| Formula | Space group | Functional | Remark | Result |
|---|---|---|---|---|
| BiFe2Cl8 | C2/m | r2SCAN+U+rVV10 | - | unit cell volume 601.7 Å³; number of formula units Z 2 |
| CsCl-type CoFe | - | vdW-DF | - | unit cell volume (Z = 1) 24.30 Å³ |
| BaTi2Nb2O6 | P4/mmm | r2SCAN+rVV10 | - | unit cell volume 136.9 Å³; number of atoms in the cell 11 |
| B2 RuSc | - | rVV10 | - | unit cell volume 33.50 Å³; number of formula units Z 1; volume per atom 16.75 Å³ |
| EuWB4 | Cmmm | r2SCAN | - | cell volume V 261.8 Å³; number of formula units Z 4 |
| NiAs-type PtSn | - | r2SCAN | - | conventional cell volume (Z = 2) 81.12 Å³; volume per atom 20.28 Å³ |
| Ac2CrAlO6 | P4/mmm | r2SCAN+rVV10 | not the ground state | unit cell volume (Z = 1) 117.7 Å³ |
| CaHfAg2Sn4 | P4/mmm | rev-vdW-DF2 | - | unit cell volume 188.7 Å³; number of atoms in the cell 8; volume per atom 23.58 Å³ |
| CsSc3Os2Sn | I4/mmm | r2SCAN | - | cell volume V (Z = 4) 706.4 Å³; volume per atom 25.23 Å³ |
| CuIn2Bi | R3m | WC | - | unit cell volume (hexagonal axes) 293.2 Å³; number of atoms in the cell 12 |
| Mg2Cd3ZnO6 | C2/m | revPBE | - | cell volume V 288.2 Å³; number of atoms in the cell 24 |
| BaTiO3 | C222_1 | r2SCAN | - | unit cell volume 547.6 Å³; number of atoms in the cell 40 |